{"formula": "largely disordered PtZr/a-ZrO2 gate stack", "xc": "r2SCAN meta-GGA", "remark": "a learned potential made the glass", "Φ_m,vac (separated metal slab) [eV]": 3.446, "unrelaxed work of separation [J/m^2]": 3.955}
{"formula": "HfRh/a-Al2O3 gate stack", "xc": "r2SCAN meta-GGA", "remark": "a learned potential made the glass", "Φ_m,vac (separated metal slab) [eV]": 3.63, "unrelaxed work of separation [J/m^2]": 2.98}
{"formula": "Co3Ta on amorphous HfO2", "xc": "r2SCAN meta-GGA", "remark": "a learned potential made the glass", "Φ_m,vac (separated metal slab) [eV]": 4.22, "unrelaxed work of separation [J/m^2]": 2.72}